DFT results

- InGaCuO4 [R3m]: MACE-MPA-0 (machine-learned potential) volume of the unit cell (hexagonal axes) 252.9 Å³, number of atoms in the cell 21, volume per atom 12.04 Å³
- CsRuHgAs [Cmce, no. 64]: r2SCAN conventional cell volume (Z = 8) 952.0 Å³